Q: What does r2SCAN give for Li2Nd2Si3 (space group Cmcm, #63)?
A: The cell volume V is 557.8 Å³ and the number of atoms in the cell is 28.

Task: estimate the LDA result for InAs (space group P4/nmm, #129).
Answer: cell volume V 91.33 Å³, number of formula units Z 2 and volume per atom 22.83 Å³

Task: estimate the r2SCAN result for NaBaSb (space group Pnma, #62).
Answer: cell volume V 422.5 Å³ and number of atoms in the cell 12

Task: estimate the r2SCAN result for TiTaNb2C2N2 (space group R-3m).
Answer: cell volume V (hexagonal axes) 256.1 Å³, number of atoms in the cell 24 and volume per atom 10.67 Å³